Computed values

According to vdW-DF-cx, orthorhombic MoPt2 [Immm] has a unit cell volume (Z = 2) of 90.02 Å³.
At the GGA-PBEsol level, hexagonal Sr2Ag3AuAl6 [P-6m2] shows a unit cell volume (Z = 1) of 236.3 Å³.
At the rev-vdW-DF2 level, monoclinic PbCdBr4 [P2/m] shows a unit cell volume (6 atoms) of 192.7 Å³.
At the r2SCAN+D4 level, monoclinic PClF2 [P2_1/c] shows a unit cell volume (Z = 4) of 319.8 Å³ and a volume per atom of 19.99 Å³.
According to optPBE-vdW, monoclinic LaCO [C2/m] has a unit cell volume of 209.8 Å³ and a number of formula units Z of 4.
At the GGA-PBE level, Ir2PtNiSi4 [Pm] shows a unit cell volume of 113.8 Å³ and a number of atoms in the cell of 8.
At the r²SCAN level, monoclinic NaNi3O6 [C2/m] shows a unit cell volume (Z = 2) of 229.2 Å³.
At the r2SCAN+D3(BJ) level, trigonal TiMo3S6Te2 [P3m1] shows a unit cell volume of 237.3 Å³ and a number of atoms in the cell of 12.
According to r²SCAN, MgZnO2 [I41/amd] has a unit cell volume of 152.0 Å³ and a number of formula units Z of 4.
At the EAM (force field) level, D022 TaAl3 shows a unit cell volume (8 atoms) of 134.7 Å³ and a volume per atom of 16.84 Å³.
According to r²SCAN, SrZr2O5 [Cmmm] has a unit cell volume of 1138 Å³ and a number of formula units Z of 10.
According to r²SCAN, tetragonal Pt5SnSi [P4/mmm] has a unit cell volume of 112.6 Å³ and a number of atoms in the cell of 7.
According to HSE, tetragonal CdSn3Se4 [P4/mmm] has a unit cell volume (8 atoms) of 210.1 Å³ and a volume per atom of 26.26 Å³.
At the r²SCAN level, cubic CsTaO3 [Fd-3m] shows a unit cell volume (Z = 16) of 1278 Å³.
At the HSE level, weissbergite (TlSbS2) [P-1] (remark: it relaxed far from the starting structure) shows a unit cell volume (Z = 4) of 472.5 Å³.
According to r2SCAN+rVV10, CaInPTe [P63mc] has a unit cell volume of 227.0 Å³ and a number of formula units Z of 2.
According to GGA-PBEsol, monoclinic CoCu [Cm] has a unit cell volume of 130.4 Å³ and a number of atoms in the cell of 12.
According to r²SCAN, Zn3HgS4 [P-43m] has a unit cell volume of 168.2 Å³, a number of atoms in the cell of 8 and a volume per atom of 21.03 Å³.
At the GGA-PBEsol level, tetragonal PdSi2 [I4/mcm] shows a unit cell volume (Z = 4) of 176.1 Å³.
At the PET-OMat-S (machine-learned potential) level, CaMoAsO6 [P312] shows a unit cell volume of 115.7 Å³ and a number of atoms in the cell of 9.
At the MACE-MPA-0 (machine-learned potential) level, monoclinic NbWTi2C4 [C2/m] shows a unit cell volume of 168.1 Å³ and a number of formula units Z of 2.
At the MACE-MPA-0 (machine-learned potential) level, CoCu5 [P-3m1] shows a unit cell volume (6 atoms) of 70.90 Å³ and a volume per atom of 11.82 Å³.
According to r²SCAN, monoclinic HgCdP4N8 [C2] has a unit cell volume of 317.8 Å³ and a number of formula units Z of 2.
At the r2SCAN+D3(BJ) level, C4MnNSe5 [C2/c] shows a unit cell volume of 1090 Å³ and a number of atoms in the cell of 44.